formula, symmetry, system, theory, calculated Eg [eV]
HgF2·H2O, #11, -, an optimally tuned hybrid with spin-orbit coupling, 5.38
CuGe2O5, P-1, on the lattice of CdGe2O5, revPBE0, 3.73
CoRh4ZnGa2, P4/mmm, -, DFT-r2SCAN, 0.00
CuScSe2, Pnma, -, DFT-HSE06, 1.77
Hf3IrPdIn3, P-6, -, DFT-r2SCAN, 0.00
Mg4ZrPt5, P4/mmm, -, DFT-r2SCAN, 0.00
RhCrP, #62, -, DFT-r2SCAN, 0.00
K3Fr2H5, #12, -, DFT-HSE06, 3.62